Calculated properties

Within DFT (r2SCAN), Ag$_{6}$Au$_{2}$Sb (No. 71) (remark: metallic, and in good metals electrons carry most of the heat) is found to have a Pugh's ductility index (B/G) of 4.58, a P-wave velocity V$_{P}$ of 3.35 km/s, a shear-wave speed c$_{s}$ of 1.38 km/s, an average sound velocity of 1.56 km/s, a T$_{Debye}$ of 176 K and a κ$_{ph}$,min of 0.49 W/mK.

Within DFT (r2SCAN), La$_{3}$Au$_{9}$Sn$_{2}$ (No. 71) is found to have a La-5d N(E$_{F}$) per eV per La atom of 0.77, a La-4f N(E$_{F}$) per eV per La atom of 0.11, an Au-5d N(E$_{F}$) per eV per Au atom of 0.073, a Sn-5s N(E$_{F}$) per eV per Sn atom of 0.037 and a Sn-5p N(E$_{F}$) per eV per Sn atom of 0.61.

Within DFT (r2SCAN), Rh$_{3}$GaAl$_{2}$ (No. 123) is found to have a volume-normalised absorption cross-section of a small spherical particle in water over 400–700 nm of 16 μm²/μm³ and a volume-normalised absorption cross-section of a small spherical particle in water over 700–1350 nm of 7.5 μm²/μm³.

Sc$_{3}$Zr$_{2}$Al (No. 65) was studied in DFT (r2SCAN) (remark: metallic, and in good metals electrons carry most of the heat), where its Pugh's ductility index (B/G) equals 1.70, its P-wave velocity V$_{P}$ equals 5.57 km/s, its shear-wave speed c$_{s}$ equals 3.20 km/s, its average sound velocity equals 3.55 km/s, its T$_{Debye}$ equals 375 K and its κ$_{ph}$,min equals 0.84 W/mK.

the R$\bar{3}$m KLaS$_{2}$ (10$\bar{1}$4)/P$\bar{4}$m2 InGaAs$_{2}$ (100) [zincblende (110)] interface was studied in r2SCAN+rVV10 with HSE06 band edges, where its barrier height for holes going from KLaS$_{2}$ to InGaAs$_{2}$ equals -1.88 eV and its barrier height for electrons going from InGaAs$_{2}$ to KLaS$_{2}$ equals 1.01 eV.

SbS$_{2}$(310) (No. 12) (outermost layer S, subsurface Sb) was studied in r2SCAN+rVV10, where its perpendicular relaxation of the outermost sulfur atoms away from the slab's central plane equals 0.10 Å.

Ag$_{2}$CdSnSTe$_{3}$ (No. 9) was studied in DFT (LDA) (remark: doubtful: it includes the strain energy of another functional's geometry), where its configurational energy relative to the ordered Cm structure containing 67% unlike pairs equals 2.147 meV per atom.

Within r2SCAN+rVV10, FrRb3Na2Bi2 (P3m1) is found to have an E$_{hull}$ of 11 meV per atom, a crystallographic density D$_{x}$ of 4.43 g/cm³, a formation energy E$_{f}$ calculated with spin–orbit coupling (SOC) of -0.491 eV/atom and a N(E$_{F}$) with SOC of 0.011 per eV per atom.

ordered Ba$_{0.5}$Sr$_{0.5}$Si$_{2}$O$_{2}$N$_{2}$ (No. 1) was studied in DFT (r2SCAN) (remark: signs depend on the cell's orientation), where its linear electrooptic coefficient r53 (ionic term) equals -0.56 pm/V, its linear electrooptic coefficient r62 (ionic term) equals 0.52 pm/V, its linear electrooptic coefficient r21 (ionic term) equals 0.30 pm/V, its linear electrooptic coefficient r31 (ionic term) equals -0.27 pm/V, its linear electrooptic coefficient r51 (ionic term) equals 0.20 pm/V and its linear electrooptic coefficient r13 (ionic term) equals 0.17 pm/V.

Within DFT (r2SCAN), AgZnIn4 (P4/nbm) is found to have a net magnetic moment μ of 0.00 μ_B/atom.

Hf$_{12}$TiAl$_{3}$ (No. 123) was studied in DFT (PBEsol), where its density of states N(E) averaged over approximately E$_{F}$ ± 0.4 eV equals 0.982 states/eV per atom.

The neutral $\mathrm{V_{Si}}$ defect (site 3 of 6) in Si$_{8}$C$_{7}$Ge (No. 25) (64 atoms per supercell) was studied in rVV10, where its density of states N(E) averaged over approximately E$_{F}$ ± 0.4 eV equals 0.139 states/eV per atom.

CaLa$_{2}$Se$_{4}$ (No. 10) (at 600 kelvin) was studied in r2SCAN+rVV10, where its lattice thermal conductivity equals 1.5 W/mK, its lattice thermal conductivity without isotope scattering equals 1.5 W/mK, its phonon thermal conductivity for a grain size of 100 nm equals 1.2 W/mK, its lattice thermal diffusivity (D$_{lat}$) equals 1.1 mm²/s, its volumetric heat capacity at constant volume equals 1.31 MJ/(m³ K) and its anharmonic phonon linewidth as a percentage of phonon frequency (weighted by heat capacity) equals 3.5.

Lu5Si3 on Si(111) was studied in r2SCAN with HSE06 band edges, where its Schottky barrier height for electrons equals 0.18 eV and its Schottky barrier height for holes equals 0.94 eV.

RaCrN$_{2}$ (No. 64) was studied in DFT (r2SCAN), where its electronic DOS at the Fermi energy equals 0.17 per eV per atom.

The (10-10) surface of Zr6AuBi2 (P-62m) was studied in DFT (r2SCAN), where its γ$_{surf}$ equals 1.46 J/m2.